Calculated properties

Y$_{6}$Mg$_{2}$N (space group Fm$\bar{3}$m), (001)-plane biaxial strain: -1.6% | PBEsol | average volume per atom 25.3 Å³ per atom
Sn$_{2}$Au$_{3}$Yb$_{2}$ (space group C2/m), neutral point defect v$_{Sn}$ (13-fold site), supercell of 42 atoms | r2SCAN | average displacement of first-nearest-neighbor atoms away from the defect site -0.124 Å | greatest distance moved by any host atom 0.725 Å